r²SCAN+rVV10 run on Mg₄HgI₈ (C2/m, no. 12) finished: energy above hull = 56 meV/atom, cohesive energy = 2.58 eV/atom, density = 4.85 g/cm³, formation energy with spin-orbit coupling = -1.048 eV/atom
r²SCAN+rVV10 run on C6H18N8O6S2 (P-1) finished: energy above hull = 60 meV/atom, cohesive energy = 4.29 eV/atom, density = 1.70 g/cm³
r²SCAN+rVV10 run on K2AgIrCl6 (R-3) finished: energy above hull = 13 meV/atom, cohesive energy = 3.42 eV/atom, density = 4.08 g/cm³, formation energy with spin-orbit coupling = -1.374 eV/atom
r2SCAN run on TlV₂SbO₈ (Pnma, no. 62) finished: energy above hull = 0.0 meV/atom, cohesive energy = 5.13 eV/atom, density = 5.10 g/cm³, formation energy with spin-orbit coupling = -2.052 eV/atom
r2SCAN run on CdBeS₂ (P4̄m2, no. 115) finished: energy above hull = 95 meV/atom, cohesive energy = 3.62 eV/atom, density = 3.99 g/cm³
r²SCAN+rVV10 run on C₁₈H₁₂N₂O₂ (P1̄, no. 2) finished: energy above hull = 305 meV/atom, cohesive energy = 5.35 eV/atom, density = 1.50 g/cm³
r²SCAN+U run on K₂BiCu₃F₁₂ (C2/m, no. 12) finished: energy above hull = 32 meV/atom, density = 4.54 g/cm³, formation energy with spin-orbit coupling = -2.240 eV/atom
r2SCAN run on LiAgC₂ (P6̄m2, no. 187) finished: energy above hull = 428 meV/atom, cohesive energy = 4.58 eV/atom, density = 3.52 g/cm³
r²SCAN+rVV10 run on RbTlH₂Cl₄ (I422, no. 97) finished: energy above hull = 1 meV/atom, cohesive energy = 2.85 eV/atom, density = 3.68 g/cm³, formation energy with spin-orbit coupling = -1.193 eV/atom
r2SCAN run on Sc₂SnS₄ (Cmcm, no. 63) finished: energy above hull = 39 meV/atom, cohesive energy = 4.97 eV/atom, density = 3.72 g/cm³, formation energy with spin-orbit coupling = -1.666 eV/atom
r2SCAN run on GaTaO4 (Pna21) finished: energy above hull = 32 meV/atom, cohesive energy = 6.35 eV/atom, density = 8.18 g/cm³, formation energy with spin-orbit coupling = -2.653 eV/atom
r²SCAN+rVV10 run on C₄H₁₀BClN₂O (P1̄, no. 2) finished: energy above hull = 453 meV/atom, cohesive energy = 4.08 eV/atom, density = 1.37 g/cm³